DFT results

CaY4Bi5 (space group No. 87)
functional: r²SCAN
unit cell volume (20 atoms): 641.0 Å³

RuNi (space group No. 164)
functional: MACE-MPA-0 (machine-learned potential)
volume of the unit cell (4 atoms): 50.38 Å³
volume per atom: 12.59 Å³

La10Sn3Bi3 (space group No. 189)
functional: r²SCAN
unit cell volume (16 atoms): 556.6 Å³

Cd2HgS2Te (space group No. 8)
functional: GGA-PBEsol
volume of the conventional unit cell: 334.2 Å³
number of formula units Z: 2
volume per atom: 27.85 Å³

YZn2 (space group No. 227)
functional: r²SCAN
unit cell volume: 451.4 Å³
number of formula units Z: 8

ZrVF6 (space group No. 225)
functional: r²SCAN
cell volume: 540.7 Å³
number of formula units Z: 4

Ni3O8 (space group No. 148)
functional: MACE-MPA-0 (machine-learned potential)
unit cell volume (hexagonal axes, 33 atoms): 317.7 Å³

Mn3IrGe (space group No. 198)
functional: r²SCAN
volume of the conventional unit cell (Z = 4): 292.6 Å³
volume per atom: 14.63 Å³

TiNb3C3 (space group No. 160)
functional: PET-MAD-S 1.6 (machine-learned potential)
volume of the conventional unit cell (hexagonal axes, 21 atoms): 260.6 Å³

Cs5AgSn4 (space group No. 119)
functional: GGA-PBE
cell volume: 1287 Å³
number of atoms in the cell: 20
volume per atom: 64.35 Å³

Mo3Sb7 (space group No. 229)
functional: vdW-DF2
conventional cell volume (Z = 4): 1005 Å³

Ba3Ag2Au3 (space group No. 63)
functional: r²SCAN+rVV10
unit cell volume: 913.0 Å³
number of atoms in the cell: 32
volume per atom: 28.53 Å³

ZnV2O6 (space group No. 141)
functional: r²SCAN+U
unit cell volume: 828.0 Å³
number of formula units Z: 4

ZrNbSiC (space group No. 186)
functional: HSE06
unit-cell volume: 117.5 Å³
number of atoms in the cell: 8

Ti2TeO6 (space group No. 5)
functional: r²SCAN+rVV10
unit cell volume: 221.6 Å³
number of atoms in the cell: 18
volume per atom: 12.31 Å³

Zr3Nb2O10 (space group No. 12)
functional: GGA-PBEsol
unit-cell volume (30 atoms): 316.2 Å³

SrCl2 (space group Pnnm)
functional: MS2
cell volume V (Z = 2): 201.8 Å³

Ac2ScN3 (space group No. 15)
functional: r²SCAN
volume of the unit cell (Z = 8): 895.7 Å³

chalcocyanite (CuSO4)
functional: r²SCAN
unit cell volume: 272.6 Å³
number of formula units Z: 4
volume per atom: 11.36 Å³

Cu3Si2AsSe4 (space group No. 8)
functional: HSE06
cell volume V (20 atoms): 419.2 Å³
volume per atom: 20.96 Å³

Hf4S5Se3 (space group No. 156)
functional: PBE+D3(BJ)
unit cell volume: 271.7 Å³
number of formula units Z: 1

Ca3TiN3 (space group No. 63)
functional: GGA-PBEsol
volume of the conventional unit cell: 452.7 Å³
number of formula units Z: 4

Rb2LiAgTe2 (space group P-4m2)
functional: GGA-PBE
volume of the conventional unit cell: 200.6 Å³
number of atoms in the cell: 6

YAu2 (space group No. 139)
functional: r²SCAN+rVV10
cell volume: 123.7 Å³
number of formula units Z: 2